First-principles data

* NbCo2Ir in P4/mmm: r²SCAN mean Bader charge (Nb) 1.39 e, mean Bader charge (Co) -0.12 e, mean Bader charge (Ir) -1.14 e
* C13H15N3O2 in P-1: r2SCAN+rVV10 mean Bader charge (C) 0.29 e, mean Bader charge (H) 0.11 e, mean Bader charge (O) -1.20 e, mean Bader charge (N) -0.99 e
* AuInBi in C2/m: r2SCAN+rVV10 mean Bader charge (Au) -0.92 e, mean Bader charge (In) 0.67 e, mean Bader charge (Bi) 0.25 e
* Cl6MnNa2Pb in R3, no. 146: r2SCAN+U+rVV10 mean Bader charge (Na) 0.88 e, mean Bader charge (Pb) 1.34 e, mean Bader charge (Mn) 1.47 e, mean Bader charge (Cl) -0.76 e
* HgI4In2Sn in C2/m, no. 12: r2SCAN+rVV10 mean Bader charge (Hg) -0.09 e, mean Bader charge (In) 0.65 e, mean Bader charge (Sn) 0.97 e, mean Bader charge (I) -0.55 e
* Al3GaHf2 in R-3m, no. 166: r²SCAN mean Bader charge (Hf) 0.88 e, mean Bader charge (Ga) -1.85 e, mean Bader charge (Al) 0.03 e
* Pd6SiY2 in R-3m, no. 166: r²SCAN mean Bader charge (Y) 1.81 e, mean Bader charge (Pd) -0.76 e, mean Bader charge (Si) 0.95 e
* Pd9In2Sn in P4/mmm: r²SCAN mean Bader charge (Pd) -0.29 e, mean Bader charge (In) 0.85 e, mean Bader charge (Sn) 0.89 e
* As3Cs3Ru2 in P21/m, no. 11: r2SCAN+rVV10 mean Bader charge (Cs) 0.67 e, mean Bader charge (Ru) -0.09 e, mean Bader charge (As) -0.62 e
* MoZn in I4/mmm, no. 139: r²SCAN mean Bader charge (Mo) 0.06 e, mean Bader charge (Zn) -0.06 e
* BaRh2Si2 in P21/c, no. 14: r²SCAN mean Bader charge (Ba) 1.31 e, mean Bader charge (Rh) -1.18 e, mean Bader charge (Si) 0.53 e
* MoSe6Te2W3 in P-6m2, no. 187: r2SCAN+rVV10 mean Bader charge (W) 1.19 e, mean Bader charge (Mo) 0.61 e, mean Bader charge (Te) -0.29 e, mean Bader charge (Se) -0.60 e
* Pd6Zn in R-3m, no. 166: r²SCAN mean Bader charge (Pd) -0.09 e, mean Bader charge (Zn) 0.56 e
* MnNiTe4 in P2/m, no. 10: r2SCAN+rVV10 mean Bader charge (Ni) 0.13 e, mean Bader charge (Mn) 0.83 e, mean Bader charge (Te) -0.24 e
* Al4H11Th8 in P-42m, no. 111: r²SCAN mean Bader charge (Th) 1.49 e, mean Bader charge (Al) -1.09 e, mean Bader charge (H) -0.69 e
* InPtRhSc in I-4m2, no. 119: r²SCAN mean Bader charge (Sc) 1.63 e, mean Bader charge (Rh) -0.84 e, mean Bader charge (Pt) -1.33 e, mean Bader charge (In) 0.54 e
* CdCr2O8Y in I-4m2, no. 119: r2SCAN+U mean Bader charge (Y) 2.31 e, mean Bader charge (Cd) 1.46 e, mean Bader charge (Cr) 2.16 e, mean Bader charge (O) -1.01 e
* Pd4Sc5Y in P4/mmm, no. 123: r²SCAN mean Bader charge (Y) 0.12 e, mean Bader charge (Sc) 1.35 e, mean Bader charge (Pd) -1.72 e
* Ru2TiSi in Fm-3m: r²SCAN mean Bader charge (Ru) -0.88 e, mean Bader charge (Ti) 1.47 e, mean Bader charge (Si) 0.29 e
* CrV6W in Cmmm, no. 65: r²SCAN mean Bader charge (V) 0.30 e, mean Bader charge (W) -1.38 e, mean Bader charge (Cr) -0.44 e
* SrAm3V4O16 in P-4m2: r²SCAN mean Bader charge (Sr) 1.65 e, mean Bader charge (Am) 2.35 e, mean Bader charge (V) 2.26 e, mean Bader charge (O) -1.11 e
* H2SnTi3 in Ama2, no. 40: r²SCAN mean Bader charge (Ti) 1.01 e, mean Bader charge (Sn) -1.46 e, mean Bader charge (H) -0.78 e
* Ag2La3Rh in Cmmm, no. 65: r²SCAN mean Bader charge (La) 1.27 e, mean Bader charge (Rh) -1.66 e, mean Bader charge (Ag) -1.08 e
* Al3MgPt in Pnma, no. 62: r²SCAN mean Bader charge (Mg) 1.54 e, mean Bader charge (Pt) -4.54 e, mean Bader charge (Al) 1.00 e
* K2V8O21 in C2/m: r²SCAN mean Bader charge (K) 0.90 e, mean Bader charge (V) 2.31 e, mean Bader charge (O) -0.97 e
* Br6Cs2RbSb in P21/c, no. 14: r2SCAN+rVV10 mean Bader charge (Cs) 0.86 e, mean Bader charge (Rb) 0.83 e, mean Bader charge (Sb) 1.46 e, mean Bader charge (Br) -0.67 e
* FrCuNpTe3 in Cmcm: r2SCAN+rVV10 mean Bader charge (Fr) 0.78 e, mean Bader charge (Cu) 0.18 e, mean Bader charge (Np) 1.68 e, mean Bader charge (Te) -0.88 e
* Nb5Pd4Pt in P4/mmm, no. 123: r²SCAN mean Bader charge (Nb) 0.95 e, mean Bader charge (Pd) -0.91 e, mean Bader charge (Pt) -1.11 e
* AlF5Mn in Cmcm, no. 63: r2SCAN+U mean Bader charge (Mn) 1.69 e, mean Bader charge (Al) 2.65 e, mean Bader charge (F) -0.87 e
* AlCa12Zn6 in Im-3, no. 204: r²SCAN mean Bader charge (Ca) 1.22 e, mean Bader charge (Zn) -1.89 e, mean Bader charge (Al) -3.23 e
* YAl in Cmcm: r²SCAN mean Bader charge (Y) 1.33 e, mean Bader charge (Al) -1.33 e
* CrPd15Sn4 in P4/mmm, no. 123: r²SCAN mean Bader charge (Cr) 1.03 e, mean Bader charge (Pd) -0.30 e, mean Bader charge (Sn) 0.87 e